Computed values

Within r2SCAN, LaZnSi2 (space group #141) is found to have an interband imaginary permittivity ε″ at 0.5 eV of 74, an interband imaginary permittivity ε″ at 0.75 eV of 51, an interband imaginary permittivity ε″ at 1 eV of 43, an interband imaginary permittivity ε″ at 1.25 eV of 41, an interband imaginary permittivity ε″ at 1.5 eV of 37 and an interband imaginary permittivity ε″ at 2 eV of 22.
Within HSE06, CaIrSn (space group #129) is found to have a calculated bandgap energy of 0.00 eV.
TlPt2Se3 (space group #164) was studied in r2SCAN, where its bulk modulus divided by modulus of rigidity equals 1.71, its longitudinal sound velocity v_L equals 2.44 km/s, its shear sound velocity equals 1.40 km/s, its v_m equals 1.56 km/s, its θ_Debye equals 160 K and its minimum phonon thermal conductivity equals 0.35 W m⁻¹ K⁻¹.
Within r2SCAN, LiMg3(PO4)(P2O7) (space group #62) is found to have an average QTAIM atomic volume of Li of 3.2 Å^3, an average QTAIM atomic volume of Mg of 4.7 Å^3, an average QTAIM atomic volume of P of 2.7 Å^3 and an average QTAIM atomic volume of O of 15.7 Å^3.